Within r2SCAN meta-GGA, intermetallic Cr2MnCo5 (I4/mmm) is found to have a quadrupole coupling size (Mn) of 2.69 MHz and a highest NQR line (Mn) of 0.806 MHz.
Eu(OH)Cl (P63mc) was studied in r2SCAN meta-GGA, where its quadrupole coupling size (O) equals 7.57 MHz, its highest NQR line (O) equals 2.27 MHz, its field gradient Vzz (H) equals 4.36 ×10²¹ V/m², its field gradient's asymmetry (H) equals 0.00, its quadrupole coupling size (H) equals 0.301 MHz and its highest NQR line (H) equals 0.226 MHz.